1. orthorhombic Cu₂GeO₃ (space group Imm2, orthorhombic): r2SCAN orbital-resolved DOS at E_F for Cu 3d (eV⁻¹ per Cu atom) 0.035, orbital-resolved DOS at E_F for Ge 4s (eV⁻¹ per Ge atom) 0.00, orbital-resolved DOS at E_F for Ge 4p (eV⁻¹ per Ge atom) 0.00, orbital-resolved DOS at E_F for O 2p (eV⁻¹ per O atom) 0.010
2. triclinic SnKRbS₃ (space group P1̄, triclinic): r²SCAN+rVV10 hull distance 0.0 meV/atom, crystal binding energy relative to isolated atoms 3.52 eV per atom, calculated density 3.06 g cm⁻³, formation energy with SOC -1.111 eV per atom
3. tetragonal CuLuOTe (space group P4/nmm, tetragonal): HSE06 V/N 18.2 Å3/atom
4. Zn4MnTe5 (space group I-4): r²SCAN+rVV10 absolute value of eQV_zz/h at the manganese nucleus 1.01 MHz, maximum manganese nuclear quadrupole resonance (NQR) frequency 0.303 MHz